DFT results

When Y5Ga2Sn2 (space group Cmce) is calculated with DFT (r2SCAN), the width of the hyperbolic region is 0.00 eV and the absorptive part ε2 of the interband dielectric function averaged from 800 to 2500 nm is 34. When Y2Zn5In (space group Cmcm) is calculated with DFT (r2SCAN), the width of the hyperbolic region is 0.00 eV and the absorptive part ε2 of the interband dielectric function averaged from 800 to 2500 nm is 41.